DFT results

Q: What does PBEsol+DMFT give for CrMoN (space group P4/nmm)?
A: The Sommerfeld parameter γ is 4.977 mJ/(mol K²).

Q: What does DFT (r2SCAN) give for HgEu (space group Pm-3m)?
A: The ΔE_hull is 0.0 meV per atom, the E_coh per atom is 1.95 eV per atom, the electronic density of states at the Fermi level N(E_F) is 0.69 per eV per atom, the Sommerfeld constant without mass enhancement is 3.22 mJ/(mol K²), the ρ_calc is 10.19 g/cm³ and the E_form (SOC) is -0.689 eV per atom.

Task: estimate the DFT (r2SCAN) result for La2OC2N4 (space group C2/c).
Answer: vibrational entropy S_vib at T = 50 K 13.5 J/(mol K), vibrational entropy S_vib at T = 100 K 49.5 J/(mol K), vibrational entropy S_vib at T = 200 K 123.3 J/(mol K), vibrational entropy S_vib at T = 298 K 181.8 J/(mol K), vibrational entropy S_vib at T = 600 K 304.2 J/(mol K) and vibrational entropy S_vib at T = 1000 K 406.8 J/(mol K)

Q: What does DFT (r2SCAN) give for GaPtY (space group Pnma)?
A: The vibrational entropy S_vib at T = 50 K is 15.9 J/(mol K), the vibrational entropy S_vib at T = 100 K is 46.2 J/(mol K), the vibrational entropy S_vib at T = 200 K is 90.6 J/(mol K), the vibrational entropy S_vib at T = 298 K is 118.8 J/(mol K), the vibrational entropy S_vib at T = 600 K is 170.1 J/(mol K) and the vibrational entropy S_vib at T = 1000 K is 208.2 J/(mol K).

Task: estimate the r2SCAN+U result for MgFe2SnO6 (space group R3).
Answer: isochoric heat capacity C_V at T = 50 K 16 J/(mol K), isochoric heat capacity C_V at T = 100 K 61 J/(mol K), isochoric heat capacity C_V at T = 200 K 144 J/(mol K), isochoric heat capacity C_V at T = 298 K 188 J/(mol K), isochoric heat capacity C_V at T = 600 K 231 J/(mol K) and isochoric heat capacity C_V at T = 1000 K 243 J/(mol K)

Q: What does DFT (r2SCAN) give for PtYSi (space group Pnma)?
A: The ΔE_hull is 8 meV per atom, the E_coh per atom is 6.11 eV per atom, the electronic density of states at the Fermi level N(E_F) is 0.41 per eV per atom, the Sommerfeld constant without mass enhancement is 2.85 mJ/(mol K²), the ρ_calc is 9.27 g/cm³ and the E_form (SOC) is -1.278 eV per atom.

Task: estimate the PET-OMat, harmonic, on a structure that the potential relaxed and DFT didn't result for CuTiSr (space group I4/mmm).
Answer: edge ratio ν_high/ν_low of the lowest-lying vibrational band gap predicted by an ML potential (1 for a gapless spectrum) 1, vibrational zero-point energy calculated with a machine learning force field 26.0 meV per atom and harmonic lattice entropy at 298 K from ML force field phonons 117.9 J/(mol K)

Task: estimate the DFT (PBEsol) result for In3BP4 (space group P-4m2).
Answer: frequency of the lowest Γ-point optical mode (negative values denote imaginary frequencies) 49.63 cm⁻¹, average linear thermal expansion coefficient at room temperature 5.419 ×10⁻⁶ K⁻¹, Grüneisen constant γ at room temperature 0.754, constant-pressure heat capacity at room temperature 175.44 J/(mol K) and S_298.15 226.88 J/(mol K)

Task: estimate the r2SCAN+rVV10 result for amorphous Si0.87Al0.13O1.766N0.113 (remark: a learned potential made the glass).
Answer: phonon entropy at room temperature 1.64 k_B per atom and zero-point energy per atom 104 meV per atom

Task: estimate the PBEsol+DMFT result for Ga2RuLi (space group Fm-3m).
Answer: Sommerfeld parameter γ 4.232 mJ/(mol K²)

Q: What does PBEsol+DMFT give for NiAl (space group P63/mmc)?
A: The Sommerfeld parameter γ is 1.856 mJ/(mol K²).

Task: estimate the r2SCAN+rVV10 result for amorphous 81.6HfO2–11.7La2O3–6.7TiO2 (mol%) (remark: a learned potential made the glass).
Answer: phonon entropy at room temperature 2.57 k_B per atom and zero-point energy per atom 64.5 meV per atom